Calculated properties

## LiPbMnCl₆ (space group P3̄1c)
r2SCAN+U results
magnetic moment per atom: 0.44 μB/atom

## NbVPd₆ (space group P4/mmm)
r²SCAN results
magnetic moment per atom: 0.00 μB/atom

## Rb₂InTiI₆ (space group P1̄)
r2SCAN+U+rVV10 results
magnetic moment per atom: 0.00 μB/atom

## TiTaFeCo(110) surface (space group F4̄3m), 4.2 Å film
r2SCAN+rVV10 results
remark: doubtful
magnetic moment per atom: 0.13 μB/atom

## MnFe₂CoNi₂(110) surface (space group P4/mmm), 6.9 Å film
LDA results
magnetic moment per atom: 1.93 μB/atom

## Ca₂IrGaO₆ (space group C2/m), -0.75% biaxial strain in the (010) plane
PBEsol results
magnetic moment per atom: 0.16 μB/atom

## Sr₃BiBr₃ (space group Pm3̄m)
r2SCAN+rVV10 results
magnetic moment per atom: 0.00 μB/atom

## C₄H₄AgF₄N₂NbO (space group Cmce)
r2SCAN+rVV10 results
magnetic moment per atom: 0.00 μB/atom

## Ir₂Pt₃P₁₀ (space group Pc)
r²SCAN results
magnetic moment per atom: 0.00 μB/atom

## NbI₃ (space group C2/m)
r2SCAN+rVV10 results
magnetic moment per atom: 0.00 μB/atom

## AgCu₂F₆ (space group P2₁/c)
r2SCAN+U results
magnetic moment per atom: 0.00 μB/atom

## CaY₆Mn₅O₁₈ (space group P2₁)
r2SCAN+U results
magnetic moment per atom: 0.63 μB/atom

## Ba₃NpN₄ (space group Pmn2₁)
r²SCAN results
magnetic moment per atom: 0.00 μB/atom

## EuBe₂(BO₃)₂ (space group Fddd)
r²SCAN results
magnetic moment per atom: 0.64 μB/atom

## ordered HgMnS₁.₅Te₀.₅ (space group Pm)
HSE06 results
magnetic moment per atom: 0.00 μB/atom

## CaMnF₆ (space group R3̄), -1.5% uniaxial strain along [0001]
PBEsol results
magnetic moment per atom: 0.38 μB/atom

## Gd2SCl4 (space group C2/c)
r²SCAN results
magnetic moment per atom: 0.00 μB/atom

## LiSrSb (space group Pnma)
r2SCAN+rVV10 results
magnetic moment per atom: 0.00 μB/atom

## ZrTe₃ (space group P2₁/m)
r2SCAN+rVV10 results
magnetic moment per atom: 0.00 μB/atom

## TaNb₂Mn (space group I4/mmm)
r²SCAN results
magnetic moment per atom: 0.00 μB/atom

## Sr₂P₂Se₆ (space group P2₁/c)
r2SCAN+rVV10 results
magnetic moment per atom: 0.00 μB/atom

## InTe (space group P6₃/mmc)
r²SCAN results
magnetic moment per atom: 0.00 μB/atom

## FeCu9Zn2 (space group P4/mmm)
r²SCAN results
magnetic moment per atom: 0.27 μB/atom

## NbTiFe (space group Imma)
r²SCAN results
remark: doubtful
magnetic moment per atom: 0.37 μB/atom